First-principles data

compound & space group & theory & result \\
\hline
HgZnAs & F-43m, No. 216 & AM05 & volume of the unit cell 263.2 Å³; number of formula units Z 4; volume per atom 21.93 Å³ \\
Cs2NaAsBr6 & Fm-3m & r2SCAN+rVV10 & volume of the unit cell 1326 Å³; number of formula units Z 4 \\
Ti3ZnC2 & P63/mmc & r²SCAN & volume of the unit cell 150.7 Å³; number of formula units Z 2 \\
KCuHgBr$_{4}$ & P2$_{1}$/m, No. 11 & r2SCAN+rVV10 & volume of the unit cell (14 atoms) 397.2 Å³ \\
TaPt$_{2}$ & Cmcm, No. 63 & PBEsol & volume of the unit cell (Z = 4) 190.2 Å³ \\
Ca(OH)I & C2/m & r2SCAN+rVV10 & volume of the unit cell (Z = 4) 329.3 Å³ \\
GeSi$_{7}$ & P6$_{3}$mc, No. 186 & HSE06 & volume of the unit cell 653.1 Å³; number of atoms in the cell 32; volume per atom 20.41 Å³ \\
PbCdSn$_{2}$Te$_{3}$Se & Pmmm, No. 47 & LDA & volume of the unit cell 229.7 Å³; number of formula units Z 1 \\
BaSrAg2P2 & P-3m1 & r2SCAN+rVV10 & volume of the unit cell 145.7 Å³; number of atoms in the cell 6 \\
LaIr & C2/m & AM05 & volume of the unit cell 236.8 Å³; number of formula units Z 4 \\
Hf$_{3}$Rh$_{3}$SiGe$_{2}$ & P-6, No. 174 & PBE & volume of the unit cell 147.3 Å³; number of atoms in the cell 9; volume per atom 16.37 Å³ \\
CaAcN$_{3}$ & Cm, No. 8 & PBEsol & volume of the unit cell 162.5 Å³; number of atoms in the cell 10 \\